Simulation summary

Crystal	Symmetry	System	Functional	Result
K2MoO4	C2/m	-	DFT (r2SCAN)	shear modulus 11 GPa; Young's modulus 29 GPa
iron niobium oxide Fe2Nb2O7	No. 44	-	r2SCAN+U	density 4.72 g/cm³
Au4In2AlSn3	P3m1	-	DFT (r2SCAN)	energy of formation -0.20 eV per atom
tin germanide SnGe	No. 216	+3% biaxial strain in (001), no Poisson relaxation	WC	density of states within about 0.2 eV of the Fermi level 0.079 states/eV per atom; energy relative to the unstrained cell 17.36 meV/atom; mean in-plane stress, positive in tension 3.049 GPa